{"compound": "CeVBr₆", "space_group": "C2/m, monoclinic", "method": "r2SCAN+U+rVV10", "me* along [101] [m_e]": 4.7}
{"compound": "Ti₄C₃P", "space_group": "P6₃/mmc, hexagonal", "method": "r2SCAN", "mean Bader charge on titanium atoms [e]": 1.72, "mean Bader charge on carbon atoms [e]": -1.87, "mean Bader charge on phosphorus atoms [e]": -1.27}
{"compound": "PtCu2Zn", "space_group": "P4/mmm", "method": "r2SCAN", "color coordinate L*": 84, "a*": 1, "b* value": 7, "C* value in CIELAB color space": 7}
{"compound": "FeNi", "space_group": "Pmma", "method": "r2SCAN", "magnetisation μ0M [T]": 1.87, "Fermi-level spin polarization [%]": -47, "experimental value": "FeNi (Fm-3m): saturation magnetisation 1.6 T (nominal composition, typical value)"}
{"compound": "SnTe", "space_group": "Cmcm, orthorhombic", "method": "HSE06", "calculated Eg^dir [eV]": 0.86, "calculated Eg^SOC [eV]": 0.11, "calculated spin-orbit-corrected direct band-gap energy [eV]": 0.68, "experimental value": "SnTe (NaCl type, Fm-3m): band gap 0.18 eV (at L); SnTe (rock-salt, Fm-3m): band gap 0.3 eV (0 K, direct)"}
{"compound": "CdRhF₆", "space_group": "R-3, rhombohedral", "system": "neutral Rh vacancy defect (VRh), 32 atoms/cell", "method": "PBEsol", "DOS near EF (about ±0.4 eV) [states/eV per atom]": 0.772, "spin polarisation near the Fermi level [%]": -60.49, "net spin magnetic moment per cell [μ_B]": 6.998, "maximum spin magnetic moment on a single atom [μ_B]": 0.879}
{"compound": "Mg₆CuIn₂", "space_group": "P-62m, hexagonal", "method": "r2SCAN", "ε2^inter(0.5 eV)": 86, "ε2^inter(0.75 eV)": 75, "ε2^inter(1 eV)": 39, "ε2^inter(1.25 eV)": 34, "ε2^inter(1.5 eV)": 63, "ε2^inter(2 eV)": 23}
{"compound": "ZrNbAg₂Ge₄", "space_group": "P4mm, tetragonal", "method": "r2SCAN", "real part of the relative permittivity at 633 nm": 2.0, "dielectric loss factor ε″ at 633 nm wavelength": 31}
{"compound": "In5Sn2Bi", "space_group": "Pbam", "method": "r2SCAN", "σ_abs/V for a small spherical nanoparticle in water at λ = 400–700 nm [μm²/μm³]": 8.0, "σ_abs/V for a small spherical nanoparticle in water at λ = 700–1350 nm [μm²/μm³]": 2.2}
{"compound": "LaFeCoB₂", "space_group": "I-4m2, tetragonal", "system": "neutral antisite Co on the B sublattice (CoB), supercell size: 25 atoms, reference: pure elements", "method": "PET-OMat-S (machine-learned potential)", "energy of formation [eV]": 2.06}
{"compound": "C₁₂H₉Cl₂N₅OZn₂", "space_group": "C2/c, monoclinic", "method": "r2SCAN+rVV10", "electric field gradient Vzz at Zn [×10²¹ V/m²]": 3.96, "asymmetry parameter of the electric field gradient at Zn": 0.87, "magnitude of the Zn quadrupole coupling constant [MHz]": 11.7, "highest ν_NQR(Zn) [MHz]": 3.16, "electric field gradient Vzz at O [×10²¹ V/m²]": -10.5, "asymmetry parameter of the electric field gradient at O": 0.85}
{"compound": "Ta4PtSi", "space_group": "P4/mcc", "method": "r2SCAN", "tantalum 5d density of states at the Fermi energy per eV per tantalum atom": 1.10, "platinum 5d density of states at the Fermi energy per eV per platinum atom": 0.24, "silicon 3p density of states at the Fermi energy per eV per silicon atom": 0.071}
{"compound": "MgSnAsP", "space_group": "I212121", "system": "holes", "method": "r2SCAN+SOC", "maximum power factor per unit relaxation time (PF/τ) at 300 K [×10¹⁰ W/(m K² s)]": 13, "maximum power factor per unit relaxation time (PF/τ) at 600 K [×10¹⁰ W/(m K² s)]": 40, "maximum power factor per unit relaxation time (PF/τ) at 900 K [×10¹⁰ W/(m K² s)]": 66}
{"compound": "Hf₂IrGa", "space_group": "P2₁/m, monoclinic", "method": "r2SCAN", "ε2^inter(3 eV)": 13, "ε2^inter(5 eV)": 11}
{"compound": "Tl3Np3GeS8", "space_group": "R-3m", "method": "r2SCAN+rVV10", "energy above the ground-state hull [meV/atom]": 97, "cohesive energy [eV per atom]": 4.60, "volumetric mass density [g/cm³]": 6.67}
{"compound": "In₄Al₂AsBi₅", "space_group": "P3m1, trigonal", "system": "in the In₄Al₂AsSb₅ lattice", "method": "PBEsol", "lowest ω_opt(Γ) (< 0 if imaginary) [1/cm]": 11.19}
{"compound": "Sc₃ZrRu₂", "space_group": "P4/mmm, tetragonal", "method": "r2SCAN", "ε2^inter(3 eV)": 13, "ε2^inter(5 eV)": 11}
{"compound": "Pt/β-Ga₂O₃(001) Schottky junction", "method": "r2SCAN", "interfacial energy [J/m²]": 1.94}
{"compound": "amorphous Sb₃₁Ge₇Se₆₂", "method": "r2SCAN+rVV10", "remark": "a learned potential made the glass; this method failed its lab check; its conductivities tend to be low", "Allen–Feldman (AF) thermal conductivity at T = 300 K [W m⁻¹ K⁻¹]": 0.163, "Dth at 300 K [mm²/s]": 0.124}
{"compound": "2H-WSe₂", "system": "Mn incorporated on the W sublattice (MnW)", "method": "HSE06", "transition level ε(0/-) measured from the VBM [eV]": 0.93, "transition level ε(0/-) measured down from the CBM [eV]": 0.59}
{"compound": "Sr₂Cu₂ZnO₂Se₂", "space_group": "I4/mmm, tetragonal", "method": "r2SCAN", "1D u_rms(Sr) at 298 K [angstrom]": 0.089, "1D u_rms(Cu) at 298 K [angstrom]": 0.156, "1D u_rms(Zn) at 298 K [angstrom]": 0.098, "1D u_rms(O) at 298 K [angstrom]": 0.097, "1D u_rms(Se) at 298 K [angstrom]": 0.100}
{"compound": "LaScGa₆", "space_group": "P4/mmm, tetragonal", "method": "r2SCAN", "average interband dielectric loss factor ε″ over the 800–2500 nm band": 44}
{"compound": "WIr₃", "space_group": "Pmmn, orthorhombic", "method": "r2SCAN", "tungsten 5d density of states at the Fermi energy per eV per tungsten atom": 0.27, "iridium 5d density of states at the Fermi energy per eV per iridium atom": 0.56}
{"compound": "NiO2", "space_group": "P63mc", "system": "at 300 K", "method": "r2SCAN+U+rVV10", "lattice contribution to the thermal conductivity parallel to a [W m⁻¹ K⁻¹]": 410, "lattice thermal conductivity along [010] [W m⁻¹ K⁻¹]": 410, "LTC along the c-axis [W m⁻¹ K⁻¹]": 3.5}